* zincblende ZnSe (F-43m, #216): LAK unit-cell volume (8 atoms) 190.1 Å³